With DFT-r2SCAN, we obtain for the bismuth oxide Bi₂O₃ (R-3c, No. 167) a unit-cell volume (hexagonal axes, 30 atoms) of 484.8 Å³ and a volume per atom of 16.16 Å³.
With r2SCAN0, we obtain for Al16Hf7GeO40 (Pmm2) a volume of the conventional unit cell (Z = 1) of 689.9 Å³.
Calculations on the yttrium cobalt selenide Y₂Co₂Se₅ (P-4m2, No. 115) with r2SCAN+rVV10 yield a unit cell volume of 209.9 Å³ and a number of atoms in the cell of 9.
With DFT-r2SCAN, we obtain for LaYInZn intermetallic (F-43m, No. 216) a cell volume (16 atoms) of 432.1 Å³ and a volume per atom of 27.01 Å³.
With PET-OMat-S (machine-learned potential), we obtain for Ge₂SnN₄ (Pm, No. 6) a unit cell volume (14 atoms) of 196.1 Å³.
Calculations on Zr₃TiC₂In₂ (P3m1, No. 156) with DFT-r2SCAN yield a volume of the unit cell (8 atoms) of 140.6 Å³.
With PET-OMat-S (machine-learned potential), we obtain for B1 BaO a volume of the unit cell of 176.6 Å³ and a number of atoms in the cell of 8.
With DFT-r2SCAN, we obtain for Ti₄Cu₈Al₃Sn intermetallic (Pm-3m, No. 221) a cell volume V (16 atoms) of 220.5 Å³.
With MS-PBEl, we obtain for VMnFeAl intermetallic (F-43m, No. 216) (remark: doubtful) a cell volume V of 188.2 Å³ and a number of atoms in the cell of 16.
With DFT-r2SCAN, we obtain for Zn₇Se₃Te₄ (R3m, No. 160) a unit cell volume (hexagonal axes, 42 atoms) of 1093 Å³.
With MACE-MPA-0 (machine-learned potential), we obtain for CoNi₄Cu intermetallic (Cm, No. 8) a cell volume (Z = 2) of 132.8 Å³.
Calculations on ordered Si₀.₅Ge₀.₅ (P6₃/mmc, No. 194) with optB86b-vdW yield a conventional cell volume of 73.89 Å³ and a number of atoms in the cell of 4.
With r2SCAN+rVV10, we obtain for the barium silver chromium selenide BaAg₂CrSe₄ (I222, No. 23) a cell volume V (Z = 2) of 412.6 Å³.
With rVV10, we obtain for SiS₂ (Pa-3, No. 205) a volume of the conventional unit cell (12 atoms) of 197.1 Å³.
With DFT-PBEsol, we obtain for ordered GaSb₀.₇₅As₀.₂₅ (Cm, No. 8) a conventional cell volume (16 atoms) of 432.1 Å³.
With DFT-r2SCAN, we obtain for the lithium tungsten selenide LiWSe₂ (P-1, No. 2) a unit cell volume of 283.2 Å³ and a number of atoms in the cell of 16.
Calculations on the indium sulfide InS (I4/mcm, No. 140) with DFT-r2SCAN yield a unit-cell volume of 410.1 Å³ and a number of formula units Z of 8.
Calculations on SrMg₆Ga₂ intermetallic (P4/mmm, No. 123) with DFT-r2SCAN yield a conventional cell volume (9 atoms) of 211.4 Å³.
With DFT (LDA), we obtain for RuCu₂Al intermetallic (F-43m, No. 216) a unit cell volume (16 atoms) of 193.2 Å³.
Calculations on TlSmSiSe₄ (P2₁/m, No. 11) with r2SCAN+rVV10 yield a cell volume (Z = 2) of 382.6 Å³ and a volume per atom of 27.33 Å³.
Calculations on the silver bismuth fluoride Ag₅BiF₈ (C2/m, No. 12) with DFT-PBEsol yield a conventional cell volume (Z = 2) of 450.4 Å³ and a volume per atom of 16.09 Å³.
Calculations on Cd₄ZnHgSe₅Te (Cm, No. 8) with DFT-HSE06 yield a conventional cell volume of 697.2 Å³ and a number of formula units Z of 2.
With DFT-r2SCAN, we obtain for the calcium thallium nitride Ca₇Tl₃N₂ (Cmmm, No. 65) a volume of the unit cell (24 atoms) of 587.8 Å³.
Calculations on RbOH·3H2O (Amm2) with r2SCAN+rVV10 yield a unit cell volume (Z = 4) of 419.5 Å³.
With MACE-MPA-0 (machine-learned potential), we obtain for ilmenite MgTiO₃ a unit cell volume (hexagonal axes) of 319.1 Å³ and a number of atoms in the cell of 30.
With DFT-PBEsol, we obtain for the gallium indium aluminum nitride GaInAlN₃ (Imm2, No. 44) a unit-cell volume of 122.3 Å³, a number of formula units Z of 2 and a volume per atom of 10.19 Å³.
Calculations on Ag₂In₅ intermetallic (C2/m, No. 12) with PET-MAD-S 1.6 (machine-learned potential) yield a cell volume of 315.7 Å³, a number of formula units Z of 2 and a volume per atom of 22.55 Å³.
Calculations on Mo3Al8 (C2/m) with SevenNet-0 (machine-learned potential) (remark: doubtful: it relaxed to a cell whose proportions differ from the given one's by over 8%) yield a cell volume V (Z = 2) of 335.1 Å³.
Calculations on alarsite (AlAsO₄) with DFT-PBE yield a cell volume of 261.9 Å³, a number of formula units Z of 3 and a volume per atom of 14.55 Å³.
With PET-OMat-S (machine-learned potential), we obtain for Na2LiCu3Ge6 (R32) a conventional cell volume (hexagonal axes) of 780.3 Å³ and a number of formula units Z of 3.
Calculations on Ga4Se3S (P3m1) with r2SCAN+D3(BJ) yield a cell volume V of 379.6 Å³ and a number of formula units Z of 2.
Calculations on the rubidium chromium iodide RbCrI₃ (P-1, No. 2) with r2SCAN+rVV10 yield a volume of the conventional unit cell of 375.7 Å³ and a number of atoms in the cell of 10.